Al2Ga2MgSr [P-3m1]; r²SCAN; B_0: 49 GPa
AlBa2In2 [C2/m]; r²SCAN; optical reflectivity R at 450 nm: 48 %; optical reflectivity R at 550 nm: 49 %; optical reflectivity R at 633 nm: 48 %; optical reflectivity R at 650 nm: 48 %
AgCaGa4 [Cmcm]; r²SCAN; B_0: 63 GPa
GdHIBr [P63mc]; r2SCAN+rVV10; layer thickness between outermost atomic planes: 4.04 Å; layer strain upon isolation from the bulk: 0.0 %; centre-to-centre layer separation in the crystal: 7.35 Å; shortest interatomic distance between layers: 4.02 Å
AuMg2Zn3 [Fmmm]; r²SCAN; spectral width of the hyperbolic regime: 0.00 eV; mean ε2 over 800–2500 nm (interband only, no Drude term): 44
GaGe2La4 [I-42d]; r²SCAN; imaginary part of the interband dielectric function at 0.5 eV: 43; imaginary part of the interband dielectric function at 0.75 eV: 36; imaginary part of the interband dielectric function at 1 eV: 29; imaginary part of the interband dielectric function at 1.25 eV: 24; imaginary part of the interband dielectric function at 1.5 eV: 20; imaginary part of the interband dielectric function at 2 eV: 16
RhRuZr2 [P4/mmm]; r²SCAN; density of states at the Fermi level: 0.77 per eV per atom
alpha-ErLiO2; HSE06 (remark: 4f levels left out); calculated electronic band gap: 5.96 eV
CSSc4Se [Imma]; PET-MAD-S 1.6 (machine-learned potential); formation enthalpy: -1.36 eV/atom
C14H11N3O2 [P-1]; r2SCAN+rVV10; hole mass m_h at 9° off the b-axis: 9.4 m0; m* of holes at 13° from the c-axis: 14 m0
(100) GdLuO3 surface [Pnma], top layer 2 O, then GdO; r²SCAN; Δz of surface O (positive away from the slab center): -0.36 Å
C-type yttrium oxide, defect pair of Ge on the Y site and F on the O site (Ge_{Y}–F_{O}); HSE06 (remark: some electrons of F_O–Ge_Y(-4) may be the host's own; the host may rearrange around F_O–Ge_Y(-4)); total magnetisation (charge state -4): 0 Bohr magnetons
Tl3BiNp2S6 [C2/m]; r2SCAN+rVV10; electron effective mass along [10−1]: 0.18 m0; electron effective mass along a direction 5° from [101]: 0.55 m0; electron effective mass along b: 0.69 m0
HgS2Zn [Pmn2_1]; HSE06; clamped-ion dielectric permittivity ε(∞): 6.24; refractive index: 2.50; birefringence δ: 0.058; below-bandgap Fresnel reflectance: 0.183; electronic polarisability: 13.7 Å³ per formula unit
AmGd3S6 [P2_1/m]; r²SCAN; energy above hull (E_hull): 26 meV atom⁻¹; atomisation energy per atom: 5.45 eV/atom; mass density: 6.23 g/cc; heat of formation with spin-orbit effects included: -2.256 eV/atom
Mn11Ge8 [Pnma], (001) surface; RPBE; E_ad of H using RPBE: -0.48 eV; RPBE adsorption energy of OH: -0.79 eV; ΔE_H* − ΔE_OH* from RPBE: 0.30 eV
Ca3HgTi4O12 [P42mc]; r2SCANh; mean atomic volume: 11.2 A^3/atom
2H-CuO2Y [P6_3/mmc], electron carriers; r2SCAN+SOC; maximum S²σ/τ at 600 K: 40 ×10¹⁰ W/(m K² s); maximum S²σ/τ at 900 K: 65 ×10¹⁰ W/(m K² s)
Mg2Mn2Ti [I4/mmm]; r²SCAN (remark: doubtful); lowest optical-branch frequency at the BZ center (negative for an imaginary mode): 141.3 cm^-1
Pm-3m TaIr3(100) on I213 Hg3S2Cl2(100); r2SCAN+rVV10 with HSE06 band edges (remark: this method failed a lab check: a barrier's change between two metals on one substrate); E_c − E_F at the interface: 1.15 eV; E_F − E_v at the interface: 1.92 eV
Pb4Zr3TiO12 [I4mm], (100) surface, ending in Pb4O4 over Zr3TiO8, from the bulk band edges; r²SCAN; surface electron affinity χ: 2.56 eV
Si2Ta3 [P4/mbm]; r²SCAN; optical reflectivity R at 450 nm: 48 %; optical reflectivity R at 550 nm: 55 %; optical reflectivity R at 633 nm: 56 %; optical reflectivity R at 650 nm: 57 %
Pm-3m NdHg(100) on Amm2 BaTiO3(010); r2SCAN+rVV10; shortest distance across the interface: 2.33 Å; dipole-induced potential shift at the interface: -0.471 eV
C5Mo2Ta5 [I4/mmm]; r²SCAN; magnetization M: 0.00 Bohr magnetons per atom